First-principles data

We ran the study of adsorption in HSE06+D4 (starting from r2SCAN+rVV10's structures) on Sn₅Se₆(0001) surface (space group R3̄m) (slab: large) and found that its CO adsorption energy (HSE06+D4) is -0.09 eV.